crystal  symmetry  theory  result
Na1 Pd1 S3 U1  Cmcm  r²SCAN shifted to the HSE06 gap  index of refraction for a-polarized light (589 nm) 2.47; refractive index n along [010] at λ = 589 nm 2.49; index of refraction along c at a wavelength of 589 nm 3.22
LiAg4Cl5  P3m1  r²SCAN+rVV10 shifted to the HSE06 gap  ordinary index no at 589 nm (E ⊥ c) 1.86; index of refraction along c at a wavelength of 589 nm 1.96
C₁₄H₁₉N₃O₃  P1̄  r²SCAN+rVV10 shifted to the HSE06 gap  refractive index n for 589 nm light polarised at 37° to the c axis 1.56; principal refractive index at 589 nm (21° from b) 1.74; index of refraction at 36° to the a-axis for a wavelength of 589 nm 1.76
SrCaMnTiO6  Pma2  r²SCAN+U shifted to the HSE06 gap  index of refraction for a-polarized light (589 nm) 2.64; refractive index n along [010] at λ = 589 nm 2.67; index of refraction along c at a wavelength of 589 nm 2.50